Crystal  Space group  Method  Real part of the dielectric function at 633 nm  Imaginary dielectric function ε_2(633 nm)
Ta4Nb4Mo3  C2/m, #12  DFT (r2SCAN)  -2.6  23